Calculated properties

When Cs<sub>2</sub>BaZn<sub>3</sub>F<sub>12</sub> in No. 166 is calculated with r2SCAN, the magnetisation is 0.079 T and the spin polarisation at Fermi level is -100 %.

We ran r2SCAN on Co<sub>2</sub>Pt<sub>3</sub> in No. 139 and found that its magnetisation is 0.89 T and its spin polarisation at Fermi level is -53 %.